Compound	Space group	Theory	Result
K₂U₃O₈(TeO₃)₂	P-1	DFT-r2SCAN	number of electrons in occupied 5s states per Te atom 1.3; occupied Te 5s band centre relative to the VBM -8.05 eV; number of electrons in occupied 5p states per Te atom 1.9; occupied Te 5p band centre relative to the VBM -4.14 eV; number of electrons in occupied 2p states per O atom 4.6; occupied O 2p band centre relative to the VBM -2.39 eV
La₂Ga₃Ge	Pmm2	DFT-r2SCAN	number of electrons in occupied 5d states per La atom 2.1; DOS-weighted average of E − EF over occupied La 5d states -1.90 eV; number of electrons in occupied 4f states per La atom 0.1; DOS-weighted average of E − EF over occupied La 4f states -1.75 eV; number of electrons in occupied 4s states per Ga atom 1.0; DOS-weighted average of E − EF over occupied Ga 4s states -7.03 eV
Ni₂₅Ge₉	P-3	DFT-r2SCAN	number of electrons in occupied 3d states per Ni atom 8.9; DOS-weighted average of E − EF over occupied Ni 3d states -1.92 eV; number of electrons in occupied 4s states per Ge atom 1.4; DOS-weighted average of E − EF over occupied Ge 4s states -10.09 eV; number of electrons in occupied 4p states per Ge atom 3.2; DOS-weighted average of E − EF over occupied Ge 4p states -4.73 eV
BaAg₂Al₃	P6/mmm	DFT-r2SCAN	number of electrons in occupied 5p states per Ba atom 6.0; DOS-weighted average of E − EF over occupied Ba 5p states -13.27 eV; number of electrons in occupied 4d states per Ag atom 9.8; DOS-weighted average of E − EF over occupied Ag 4d states -5.45 eV; number of electrons in occupied 3p states per Al atom 2.6; DOS-weighted average of E − EF over occupied Al 3p states -2.79 eV
Mg₂Ag₃Au₂	C2/m	DFT-r2SCAN	number of electrons in occupied 4d states per Ag atom 9.9; DOS-weighted average of E − EF over occupied Ag 4d states -5.06 eV; number of electrons in occupied 5d states per Au atom 9.8; DOS-weighted average of E − EF over occupied Au 5d states -4.78 eV
PbBiS₂F	P4/nmm	r2SCAN+rVV10	number of electrons in occupied 6p states per Bi atom 1.9; occupied Bi 6p band centre relative to the VBM -3.23 eV; number of electrons in occupied 3p states per S atom 4.6; occupied S 3p band centre relative to the VBM -2.02 eV; number of electrons in occupied 2p states per F atom 5.6; occupied F 2p band centre relative to the VBM -4.12 eV
BaCa₂Ag₂	I4/mmm	DFT-r2SCAN	number of electrons in occupied 5p states per Ba atom 6.0; DOS-weighted average of E − EF over occupied Ba 5p states -14.52 eV; number of electrons in occupied 4d states per Ag atom 9.9; DOS-weighted average of E − EF over occupied Ag 4d states -5.00 eV
ordered CuTe₀.₅Se₀.₂₅S₀.₂₅	I-42m	DFT-r2SCAN	number of electrons in occupied 4p states per Se atom 4.8; DOS-weighted average of E − EF over occupied Se 4p states -3.13 eV; number of electrons in occupied 3p states per S atom 4.9; DOS-weighted average of E − EF over occupied S 3p states -3.61 eV